First-principles data

Rb2HfF6 (P-3m1), (01-11) surface, ending in 2 F over F
functional: r2SCAN
filled surface states above valence top: 0.23 eV
tensile surface stress averaged over directions: 0.3 N/m

6H-SiC (P63mc), (11-20) surface, ending in SiC over SiC
functional: r2SCAN
filled surface states above valence top: 0.42 eV
empty surface states below conduction bottom: 0.85 eV
tensile surface stress averaged over directions: -1.2 N/m